Computed values

## C12H38CuN16O12 in #2
r²SCAN+rVV10 results
ΔE to next VB (same spin): 0.36 eV
splitting between the highest spin-up and highest spin-down valence states: 0.34 eV

## Zn4MnSe4S in Imm2
r2SCAN meta-GGA results
ΔE to next VB (same spin): 0.01 eV

## Mn2TiO6 (manganese titanium oxide) in #162
r²SCAN+U results
ΔE to next VB (same spin): 0.00 eV

## Np2O2Se in #164
r2SCAN meta-GGA results
ΔE to next VB (same spin): 0.00 eV

## AuIn2PuO8 (gold indium plutonium oxide) in #12
r2SCAN meta-GGA results
ΔE to next VB (same spin): 0.11 eV

## LiCaGdS3 (lithium calcium gadolinium sulfide) in #12
r2SCAN meta-GGA results
ΔE to next VB (same spin): 0.12 eV

## SrAlCmO4 in I4mm
r2SCAN meta-GGA results
ΔE to next VB (same spin): 0.05 eV

## LiSr2Fe2N3 in C2/c
r2SCAN meta-GGA results
ΔE to next VB (same spin): 0.84 eV

## LiAuCm4O8 in #65
r2SCAN meta-GGA results
ΔE to next VB (same spin): 0.39 eV

## SrCaCoN2 in C2/m
r2SCAN meta-GGA results
ΔE to next VB (same spin): 0.04 eV

## copper(II) orthophosphate (Cu3(PO4)2) in #146
r2SCAN meta-GGA results
ΔE to next VB (same spin): 0.13 eV

## K4CoO4 (potassium cobalt oxide) in #137
r²SCAN+U results
ΔE to next VB (same spin): 0.00 eV

## BaMnMo2O8 (barium manganese molybdenum oxide) in #148
r²SCAN+U results
ΔE to next VB (same spin): 0.00 eV

## Cs7Cu6F19 in P21/c
r2SCAN meta-GGA results
ΔE to next VB (same spin): 0.00 eV

## CoTi(PO4)2 in P1
r²SCAN+U results
ΔE to next VB (same spin): 0.21 eV
splitting between the highest spin-up and highest spin-down valence states: 0.83 eV

## Rb3Ce2PuSe6 in C2/m
r²SCAN+rVV10 results
ΔE to next VB (same spin): 0.00 eV
splitting between the highest spin-up and highest spin-down valence states: 1.59 eV

## Cu2Mn3V(PO4)6 in #1
r²SCAN+U results
ΔE to next VB (same spin): 0.26 eV
splitting between the highest spin-up and highest spin-down valence states: 0.17 eV

## Ag2TcCl4F2 in #12
r²SCAN+rVV10 results
ΔE to next VB (same spin): 0.03 eV

## TlAgRuF6 (thallium silver ruthenium fluoride) in #5
r2SCAN meta-GGA results
ΔE to next VB (same spin): 0.64 eV